compound & symmetry & method & remark & result \\
\hline
AlIn3Sb3N & R3m & MACE-MPA-0 (machine-learned potential) & - & conventional cell volume (hexagonal axes) 671.9 Å³; number of atoms in the cell 24; volume per atom 28.00 Å³ \\
CaMg2Zn3P4 & P-3m1 & r2SCANh & - & unit cell volume (Z = 1) 187.2 Å³ \\
LiLaO2 & P4/nmm & DFT (r2SCAN) & - & unit cell volume 105.0 Å³; number of atoms in the cell 8 \\
PtBi4 & P4/nbm & DFT-PBE & - & volume of the unit cell 288.3 Å³; number of formula units Z 2 \\
SrAuZn3 & I4mm & DFT (r2SCAN) & - & volume of the conventional unit cell (10 atoms) 206.1 Å³; volume per atom 20.61 Å³ \\
rock-salt HfC & Fm-3m & SevenNet-l3i5 (machine-learned potential) & - & unit cell volume 100.6 Å³; number of formula units Z 4 \\
Hf2ZrCN2 & P-3m1 & DFT (r2SCAN) & - & cell volume 72.34 Å³; number of formula units Z 1 \\
Cu2Al2SeSTe2 & C2 & DFT (r2SCAN) & - & unit cell volume 376.1 Å³; number of atoms in the cell 16 \\
CaNiRh & P4122 & DFT (r2SCAN) & - & unit-cell volume 194.8 Å³; number of atoms in the cell 12 \\
Ni3AuZn & C2/c & hybrid DFT (HSE06) & - & cell volume (20 atoms) 248.9 Å³ \\
SrPt3P & I4mm & DFT (r2SCAN) & - & unit cell volume 182.9 Å³; number of atoms in the cell 10 \\
Ti2AlN & P63/mmc & optB88-vdW & - & cell volume V (Z = 2) 105.4 Å³ \\
Na2CuAlP2 & Ibam & DFT (r2SCAN) & - & unit-cell volume (Z = 4) 428.6 Å³ \\
ScAgCrWO8 & I-4m2 & DFT-PBEsol & - & unit cell volume (Z = 2) 311.0 Å³; volume per atom 12.96 Å³ \\
lithium metatitanate (Li2TiO3) & C2/c & rigid-ion Morse (force field) & - & volume of the conventional unit cell 213.8 Å³; number of atoms in the cell 24; volume per atom 8.909 Å³ \\
Na4CdP2 & P21/m & r2SCAN+rVV10 & - & cell volume 309.5 Å³; number of formula units Z 2 \\
tetragonal perovskite strontium hafnate & - & DFT (LDA) & - & unit-cell volume 263.1 Å³; number of formula units Z 4 \\
Hf2CN & I41/amd & SevenNet-l3i5 (machine-learned potential) & - & unit-cell volume 194.0 Å³; number of atoms in the cell 16 \\
ZrAuCu4 & P6/mmm & SevenNet-l3i5 (machine-learned potential) & - & conventional cell volume 89.83 Å³; number of formula units Z 1 \\
B27-titanium monoboride & - & DFT (r2SCAN) & - & volume of the unit cell (8 atoms) 84.72 Å³; volume per atom 10.59 Å³ \\
Sc2GeS & R-3m & DFT-PBEsol & - & conventional cell volume (hexagonal axes) 223.7 Å³; number of formula units Z 3 \\
Y5InAl4 & P4/mmm & PET-OMAD-S (machine-learned potential) & - & unit cell volume 232.0 Å³; number of formula units Z 1 \\
CaGaF5 & C2/c & DFT (r2SCAN) & - & cell volume (Z = 4) 390.9 Å³ \\
lammerite (cupric arsenate) & - & DFT (r2SCAN) & - & unit cell volume (Z = 2) 296.7 Å³; volume per atom 11.41 Å³ \\
Cu2Au3In & Cmmm & DFT (r2SCAN) & - & cell volume V 388.6 Å³; number of atoms in the cell 24 \\
AgCuIn2Se2Te2 & C2 & MACE-MPA-0 (machine-learned potential) & - & volume of the conventional unit cell 482.3 Å³; number of atoms in the cell 16 \\
TlGaSeTe & Fmmm & DFT-PBEsol & - & conventional cell volume (32 atoms) 883.7 Å³ \\
Nb3Cr3BP2 & P-62m & DFT (r2SCAN) & - & cell volume (9 atoms) 113.8 Å³ \\
Sr2Pb3O8 & C2/m & MACE-MPA-0 (machine-learned potential) & - & volume of the unit cell (Z = 2) 441.1 Å³; volume per atom 16.97 Å³ \\
ScYSi2O7 & C2 & DFT-PBEsol & - & volume of the unit cell 266.8 Å³; number of formula units Z 2 \\
breithauptite (nickel antimonide) & - & DFT (LDA) & - & conventional cell volume (Z = 2) 66.27 Å³; volume per atom 16.57 Å³ \\
Pb2FeBiO6 & Fm-3m & MS-B86bl & doubtful & volume of the conventional unit cell 557.8 Å³; number of formula units Z 4 \\